Calculated properties

FeNpO6Tl (P-31c); r2SCAN+U; volume of the unit cell (Z = 2): 235.4 Å³; volume per atom: 13.08 Å³
CaNO2Sb (I4/mcm); GAM; unit cell volume (Z = 4): 249.7 Å³
Ni2O5Sr (P-1); r2SCAN+U; cell volume (16 atoms): 191.8 Å³
SbTiZr (I4mm); MACE-MPA-0 (machine-learned potential); conventional cell volume: 120.6 Å³; number of formula units Z: 2
rutile GeO2 (P42/mnm); SevenNet-0 (machine-learned potential); conventional cell volume (6 atoms): 58.49 Å³
SnGeO4 (I-4m2); PBE+D3(BJ); cell volume: 151.5 Å³; number of formula units Z: 2
AlB2N3 (Cmc2_1); GGA-PBE; unit cell volume (24 atoms): 175.9 Å³
CsN2V (Fd-3m); r²SCAN; cell volume: 575.0 Å³; number of atoms in the cell: 32
AgAu2CoIn2 (C2); MACE-MPA-0 (machine-learned potential) (remark: not the ground state); cell volume: 228.4 Å³; number of formula units Z: 2
δ-titanium hydride; SevenNet-l3i5 (machine-learned potential); unit cell volume: 86.64 Å³; number of atoms in the cell: 12
TiSnS4 (I-4); AM05; unit cell volume (12 atoms): 323.9 Å³; volume per atom: 26.99 Å³
AlGaTh (P6_3/mmc); r²SCAN; cell volume V: 136.4 Å³; number of atoms in the cell: 6
CsHgSb (P213); GGA-PBEsol; volume of the unit cell (12 atoms): 463.8 Å³
TaSi2 (I4/mmm); PET-OMat-S (machine-learned potential); unit cell volume: 88.62 Å³; number of formula units Z: 2
L12 TiAl3 (Pm-3m); rSCAN; cell volume: 61.90 Å³; number of formula units Z: 1
SrMn3HfN5 (Cmcm); HSE; conventional cell volume: 499.6 Å³; number of formula units Z: 4
Ga3AlP4 (P3m1); PET-OMAD-S (machine-learned potential); unit cell volume: 161.6 Å³; number of formula units Z: 1
MgO3Zn2 (P6_3mc); PBE+D3(BJ); cell volume V: 146.0 Å³; number of atoms in the cell: 12
BaNaO7ScSi2 (P2_1/m); r²SCAN; volume of the unit cell (24 atoms): 320.6 Å³
AlBN2 (Cm); r2SCAN+rVV10; volume of the conventional unit cell: 137.8 Å³; number of atoms in the cell: 16
IrO8TaTi2 (Pmmm); PET-OMat-S (machine-learned potential); conventional cell volume (Z = 1): 134.0 Å³
Ti3Se4Te2 (P3m1); HSE06+D3(BJ); unit cell volume: 195.2 Å³; number of formula units Z: 1
C2HfNb2 (Immm); GGA-PBEsol; conventional cell volume (10 atoms): 136.0 Å³
Ba9O27TeZr8 (Cm); r²SCAN; unit cell volume: 1352 Å³; number of atoms in the cell: 90
AlGaIn2Sb4 (P-4m2); vdW-DF-cx; conventional cell volume (8 atoms): 260.4 Å³; volume per atom: 32.55 Å³
Ge3Si2Sn (P3m1); GFN1-xTB (tight binding); unit-cell volume: 149.2 Å³; number of formula units Z: 1
AsIn2P (Ima2); GFN1-xTB (tight binding); unit cell volume: 871.6 Å³; number of formula units Z: 8
Sb3YZn3 (P6_3/mmc); GGA-PBEsol; unit cell volume (Z = 2): 355.2 Å³
O8Si2SnTi (Pmmm); RPBE; cell volume V (Z = 1): 122.5 Å³
C14 Laves phase Fe2Ti; SevenNet-l3i5 (machine-learned potential); volume of the unit cell: 150.7 Å³; number of formula units Z: 4; volume per atom: 12.56 Å³
Ta2N3 (Pnma); GGA-PBE; cell volume V (20 atoms): 252.2 Å³
AuNTi2 (P6_3/mmc); r²SCAN; unit cell volume: 106.6 Å³; number of atoms in the cell: 8